Simulation summary

When the calcium palladium germanide Ca2PdGe2 (C2/m) is calculated with r2SCAN, the maximum ρλ over the transport axes is 61.0 ×10⁻¹⁶ Ω m².
When CaAg2As2 (I4/mmm) is calculated with r2SCAN, the maximum ρλ over the transport axes is 24.5 ×10⁻¹⁶ Ω m².
When the Y-Co-Ni compound Y2Co5Ni5 (Pmmm) is calculated with r2SCAN, the maximum ρλ over the transport axes is 22.1 ×10⁻¹⁶ Ω m² and the charge-current spin polarization Pj is 56 %.
When AgTa4Se6S2 (C2/m) is calculated with r²SCAN+rVV10, the maximum ρλ over the transport axes is 411 ×10⁻¹⁶ Ω m².
We ran r2SCAN on the Mg-Mn-Pd compound Mg2MnPd3 (C2/m) and found that its maximum ρλ over the transport axes is 22.3 ×10⁻¹⁶ Ω m².
We ran r2SCAN on the gold indium antimonide Au2InSb (Pm) and found that its maximum ρλ over the transport axes is 12.8 ×10⁻¹⁶ Ω m².
We ran r2SCAN on Sr2Ru2BP2 (C2/m) and found that its maximum ρλ over the transport axes is 121 ×10⁻¹⁶ Ω m².
We ran r2SCAN on the Mg-Pd-Sn compound MgPd9Sn2 (P4/mmm) and found that its maximum ρλ over the transport axes is 15.3 ×10⁻¹⁶ Ω m².